Computed values

At the r²SCAN level, CuFeCrTe4 (P4122) shows a number of electrons in occupied 3d states per Cu atom of 9.8, a barycentre of the filled part of the Cu 3d band referenced to the Fermi energy of -2.77 eV, a number of electrons in occupied 3d states per Fe atom of 6.6, a barycentre of the filled part of the Fe 3d band referenced to the Fermi energy of -2.99 eV, a number of electrons in occupied 3d states per Cr atom of 4.9 and a barycentre of the filled part of the Cr 3d band referenced to the Fermi energy of -2.26 eV.